Compound; Symmetry; Method; Result
ZnY6Ge2S14; P3, #143; r²SCAN; "refractive indices for light polarised (across c) 2.591; refractive indices for light polarised (along c) 2.633"
MgAgAsO4; I-4, #82; r²SCAN; "refractive indices for light polarised (across c) 1.688; refractive indices for light polarised (along c) 1.699"
AgGaTeS; I212121; r2SCAN and r2SCAN+rVV10; "refractive indices for light polarised (along a) 2.794; refractive indices for light polarised (along b) 2.858; refractive indices for light polarised (along c) 2.816"
Sr2GeSe2S2; Ama2, #40; r²SCAN; "refractive indices for light polarised (along a) 2.309; refractive indices for light polarised (along b) 2.195; refractive indices for light polarised (along c) 2.309"
Ti3Zn2O8; P63mc, #186; r²SCAN; "refractive indices for light polarised (across c) 2.412; refractive indices for light polarised (along c) 2.027"
melilite-type Be2Ho2SiO7; -; r²SCAN; "refractive indices for light polarised (across c) 1.855; refractive indices for light polarised (along c) 1.816"
LiC5H3O2N4·2H2O; P1, #1; r²SCAN; "refractive indices for light polarised (at θ = 76° from z and φ = 42° from x) 1.423; refractive indices for light polarised (at θ = 28° from z and φ = 159° from x) 1.742; refractive indices for light polarised (at θ = 66° from z and φ = −54° from x) 1.784"
SnPF7; P1, #1; r2SCAN and r2SCAN+rVV10; "refractive indices for light polarised (at θ = 49° from z and φ = 72° from x) 1.575; refractive indices for light polarised (at θ = 61° from z and φ = −47° from x) 1.583; refractive indices for light polarised (at θ = 55° from z and φ = −160° from x) 1.592"